compound	symmetry	theory	remark	result
HfSe3	P21/m	r2SCAN+rVV10	-	stiffness matrix element C44 19.1 GPa; stiffness matrix element C55 9.5 GPa; stiffness matrix element C66 30.7 GPa; stiffness matrix element C15 -0.6 GPa; stiffness matrix element C25 0.2 GPa; stiffness matrix element C35 1.0 GPa
Cl2Cu3O6Se2	No. 12	r2SCAN+rVV10	-	stiffness matrix element C44 1.1 GPa; stiffness matrix element C55 28.4 GPa; stiffness matrix element C66 28.7 GPa; stiffness matrix element C15 -13.0 GPa; stiffness matrix element C25 -9.2 GPa; stiffness matrix element C35 -13.4 GPa
S3SiY4	No. 221	r²SCAN	-	stiffness matrix element C11 215 GPa; stiffness matrix element C12 26.8 GPa; stiffness matrix element C44 43.1 GPa
AgMgGaSe3	Cm	r2SCAN+rVV10 and r2SCAN	-	stiffness matrix element C44 19.2 GPa; stiffness matrix element C55 16.8 GPa; stiffness matrix element C66 8.9 GPa; stiffness matrix element C15 -0.6 GPa; stiffness matrix element C25 -4.2 GPa; stiffness matrix element C35 7.7 GPa
Sc3RhGaAl2Sn2	Amm2	r²SCAN	-	stiffness matrix element C44 49.2 GPa; stiffness matrix element C55 76.5 GPa; stiffness matrix element C66 76.3 GPa
BiVO4 (bismuth vanadium oxide)	No. 15	r²SCAN	elastically unstable	stiffness matrix element C44 0.0 GPa; stiffness matrix element C55 25.8 GPa; stiffness matrix element C66 -13.2 GPa; stiffness matrix element C15 35.4 GPa; stiffness matrix element C25 11.4 GPa; stiffness matrix element C35 8.4 GPa
YPtSn intermetallic	No. 62	r²SCAN	-	stiffness matrix element C44 55.4 GPa; stiffness matrix element C55 46.1 GPa; stiffness matrix element C66 42.6 GPa
Sr4Ga2O7	P21/c	r²SCAN	-	stiffness matrix element C44 30.1 GPa; stiffness matrix element C55 46.0 GPa; stiffness matrix element C66 51.0 GPa; stiffness matrix element C15 -1.8 GPa; stiffness matrix element C25 -4.1 GPa; stiffness matrix element C35 -7.4 GPa
Ca8CuZn2 intermetallic	No. 12	r²SCAN	-	stiffness matrix element C11 34.0 GPa; stiffness matrix element C12 17.0 GPa; stiffness matrix element C13 17.4 GPa; stiffness matrix element C22 38.9 GPa; stiffness matrix element C23 19.0 GPa; stiffness matrix element C33 39.0 GPa
B3Ca4EuO10	No. 8	r²SCAN	-	stiffness matrix element C46 4.0 GPa
Hg2CdS3 (mercury cadmium sulfide)	No. 36	r2SCAN+rVV10 and r2SCAN	-	stiffness matrix element C44 11.9 GPa; stiffness matrix element C55 11.8 GPa; stiffness matrix element C66 13.1 GPa
TiTa2Ru5B2	P4/mbm	r²SCAN	-	stiffness matrix element C11 501 GPa; stiffness matrix element C12 205 GPa; stiffness matrix element C13 164 GPa; stiffness matrix element C33 554 GPa; stiffness matrix element C44 157 GPa; stiffness matrix element C66 179 GPa
C15H22AlNO	No. 2	r2SCAN+rVV10	-	stiffness matrix element C45 1.5 GPa; stiffness matrix element C46 0.3 GPa; stiffness matrix element C56 1.3 GPa
Y4InTe3	Cmmm	r2SCAN+rVV10	-	stiffness matrix element C44 21.0 GPa; stiffness matrix element C55 66.2 GPa; stiffness matrix element C66 23.2 GPa
Mg3RhCu2In3 intermetallic	No. 189	r²SCAN	-	stiffness matrix element C11 137 GPa; stiffness matrix element C12 53.7 GPa; stiffness matrix element C13 55.2 GPa; stiffness matrix element C33 92.9 GPa; stiffness matrix element C44 26.6 GPa
VWSi4 (vanadium tungsten silicide)	No. 12	r²SCAN	-	stiffness matrix element C44 215 GPa; stiffness matrix element C55 194 GPa; stiffness matrix element C66 223 GPa; stiffness matrix element C15 -3.6 GPa; stiffness matrix element C25 -23.4 GPa; stiffness matrix element C35 67.0 GPa